formula, space group, functional, unit cell volume [Å³], number of formula units Z
HgPdAu6, I4/mmm, DFT (r2SCAN), 280.7, 2